We ran DFT (r2SCAN) on LiBaBO3 (P21/c, No. 14) and found that its unit-cell volume (Z = 4) is 302.4 Å³.

When LaCoGe3 (I4mm, No. 107) is calculated with DFT (r2SCAN), the unit cell volume (10 atoms) is 185.7 Å³.